{"formula": "trigonal HfZnAs₂", "sg": "P3m1", "xc": "r2SCAN+rVV10", "total magnetic moment [μB/formula unit]": 0.00}
{"formula": "trigonal Sr₅V₃Fe₂O₁₅", "sg": "P-3m1", "xc": "PBE+U", "remark": "another spin order may be lower", "total magnetic moment [μB/formula unit]": 9.0}
{"formula": "tetragonal FeCo₃Al₄", "sg": "P4/mmm", "xc": "r²SCAN", "total magnetic moment [μB/formula unit]": 0.78}
{"formula": "trigonal V₂Se₃", "sg": "P-31c", "xc": "r²SCAN", "remark": "another spin order may be lower", "total magnetic moment [μB/formula unit]": 4.00}